First-principles data

| Compound | Symmetry | Theory | Remark | Result |
|---|---|---|---|---|
| TaRhCo4 | F-43m | GGA-PBEsol | - | cell volume V 285.7 Å³; number of formula units Z 4 |
| PdCoGeSi | Pmn2<sub>1</sub>, no. 31 | GGA-PBE | - | cell volume V (Z = 2) 113.0 Å³ |
| Ti<sub>3</sub>SiO<sub>8</sub> | Pm, no. 6 | PET-OMAD-S (machine-learned potential) | - | cell volume V 184.3 Å³; number of formula units Z 1 |
| La<sub>2</sub>Ir<sub>4</sub>GePb<sub>3</sub> | P-4m2, no. 115 | PET-MAD-S 1.6 (machine-learned potential) | - | cell volume V 221.7 Å³; number of atoms in the cell 10; volume per atom 22.17 Å³ |
| ScTiIrGa | P4mm, no. 99 | r²SCAN | - | cell volume V 66.12 Å³; number of atoms in the cell 4; volume per atom 16.53 Å³ |
| RuCoAl2 | P21 | DFT-LDA | - | cell volume V 99.91 Å³; number of formula units Z 2; volume per atom 12.49 Å³ |
| wurtzite ZnO | P63mc | r²SCAN | - | cell volume V 47.51 Å³; number of atoms in the cell 4 |
| Ti4STe7 | P3m1 | rVV10 | - | cell volume V (12 atoms) 328.6 Å³ |
| PtIrCl<sub>7</sub>F | C2, no. 5 | r²SCAN+rVV10 | - | cell volume V (40 atoms) 928.4 Å³ |
| NbWB | Cmcm | GGA-PBE | - | cell volume V (12 atoms) 156.2 Å³; volume per atom 13.02 Å³ |
| Ag<sub>10</sub>In<sub>6</sub>P<sub>7</sub> | P-4m2, no. 115 | r²SCAN | - | cell volume V 505.5 Å³; number of atoms in the cell 23; volume per atom 21.98 Å³ |
| rock-salt NaCl | Fm-3m | r²SCAN | - | cell volume V 173.2 Å³; number of atoms in the cell 8 |
| V2Fe | I4/mmm | rMS-RPBEl | doubtful | cell volume V 74.48 Å³; number of formula units Z 2 |
| SrCaPt<sub>6</sub>Ga<sub>4</sub> | P6/mmm, no. 191 | r²SCAN-L | - | cell volume V 221.2 Å³; number of atoms in the cell 12; volume per atom 18.43 Å³ |
| Cu4Zn2Sn2SeS7 | Pm | PET-MAD-S 1.6+D3(BJ) (machine-learned potential) | - | cell volume V (16 atoms) 318.5 Å³ |
| TaCo<sub>3</sub> | Pmmn, no. 59 | r²SCAN | - | cell volume V 97.83 Å³; number of formula units Z 2 |
| IrRh<sub>2</sub>Al | P4/mmm, no. 123 | GGA-PBEsol | - | cell volume V (4 atoms) 54.33 Å³; volume per atom 13.58 Å³ |
| TaNb<sub>2</sub>Mo<sub>2</sub> | I4/mmm, no. 139 | r²SCAN | - | cell volume V 169.1 Å³; number of formula units Z 2; volume per atom 16.91 Å³ |
| RbKCd<sub>2</sub>P<sub>2</sub> | P-3m1, no. 164 | HSE | - | cell volume V 175.9 Å³; number of formula units Z 1 |
| TlPbVCl<sub>6</sub> | P312, no. 149 | r²SCAN+U+rVV10 | - | cell volume V (Z = 1) 270.0 Å³ |
| WRu<sub>3</sub>Si<sub>2</sub> | P4/mmm, no. 123 | GGA-PBEsol | - | cell volume V 77.94 Å³; number of formula units Z 1 |
| CaLuThB<sub>3</sub>N<sub>6</sub> | P-1, no. 2 | r²SCAN | - | cell volume V (24 atoms) 276.0 Å³; volume per atom 11.50 Å³ |
| Ca<sub>2</sub>SnGeF<sub>8</sub> | P4mm, no. 99 | r²SCAN+rVV10 | - | cell volume V (12 atoms) 164.8 Å³; volume per atom 13.73 Å³ |
| BiAsO<sub>4</sub> | P2<sub>1</sub>/m, no. 11 | r²SCAN+D4 | - | cell volume V 174.7 Å³; number of atoms in the cell 12; volume per atom 14.56 Å³ |
| Ca2YCu3Ge3 | P-62m | GGA-PBE | - | cell volume V (Z = 1) 177.8 Å³; volume per atom 19.75 Å³ |
| Sr<sub>2</sub>BiFeSe<sub>5</sub> | Pnma, no. 62 | r²SCAN+rVV10 | - | cell volume V (Z = 4) 984.6 Å³ |
| CdGa<sub>2</sub>SnP<sub>4</sub> | I-42m, no. 121 | r²SCAN+rVV10 | - | cell volume V 360.2 Å³; number of formula units Z 2 |
| MgScRhPt | P-42m, no. 111 | PET-OMAD-S (machine-learned potential) | - | cell volume V 251.4 Å³; number of atoms in the cell 16; volume per atom 15.71 Å³ |
| palladosilicide (Pd<sub>2</sub>Si) | - | OFR2 | - | cell volume V 125.7 Å³; number of atoms in the cell 9 |
| FeRuIrAl | F-43m | r²SCAN | - | cell volume V (Z = 4) 213.0 Å³ |
| Ga<sub>7</sub>RhMo<sub>8</sub>O<sub>32</sub> | Fmm2, no. 42 | r²SCAN+U | - | cell volume V 2043 Å³; number of formula units Z 4 |
| MgB<sub>4</sub> | Pnma, no. 62 | HSE | - | cell volume V 176.6 Å³; number of formula units Z 4 |